PBEsol predicts that TiSiC<sub>2</sub> (space group P6<sub>3</sub>mc) has a unit-cell volume of 92.73 Å³ and a number of atoms in the cell of 8. PBE gives hexagonal close-packed lithium a unit cell volume of 40.51 Å³ and a number of atoms in the cell of 2. revPBE gives C15 LuIr<sub>2</sub> a conventional cell volume (24 atoms) of 429.8 Å³. r2SCAN predicts that the Ti-V-Ga compound Ti<sub>2</sub>VGa<sub>2</sub> (space group P4/mbm) has a conventional cell volume of 158.8 Å³, a number of formula units Z of 2 and a volume per atom of 15.88 Å³. PET-MAD-S 1.6+D3(BJ) (machine-learned potential) gives octahydridosilsesquioxane (Si<sub>2</sub>O<sub>3</sub>H<sub>2</sub>) (space group R-3) a unit cell volume (hexagonal axes, 84 atoms) of 1035 Å³. r2SCAN gives Sc8Si4CN (space group Cmmm) a cell volume (Z = 2) of 517.9 Å³. r2SCAN+rVV10 predicts that Ga<sub>2</sub>PTe (space group R3m) has a unit cell volume (hexagonal axes) of 605.0 Å³ and a number of atoms in the cell of 24. r2SCAN+U+rVV10 predicts that orthorhombic InS (space group Pnnm) has a cell volume V of 189.4 Å³ and a number of formula units Z of 4.